DFT results

Calculations on FeCuGe (space group Cmcm) with HSE06 hybrid DFT yield a volume of the conventional unit cell (Z = 4) of 162.6 Å³. Calculations on BiSbSeTe2 (space group Cm, monoclinic) with r2SCAN meta-GGA yield a unit-cell volume of 672.5 Å³, a number of formula units Z of 4 and a volume per atom of 33.62 Å³.